DFT results

r²SCAN with HSE06 band edges predicts that a Sb-on-O antisite defect in Ca3SbBO3 in P63/mmc, No. 194 (growth conditions most conducive to defect formation) (remark: further charges may be stable) has a ΔEf(q = +2) with the Fermi energy at the VBM of 1.83 eV, a ΔEf(q = +1) with the Fermi energy at the VBM of 2.29 eV, a ΔEf(q = 0) with the Fermi energy at the VBM of 4.33 eV and a ΔEf(q = -1) with the Fermi energy at the VBM of 6.33 eV.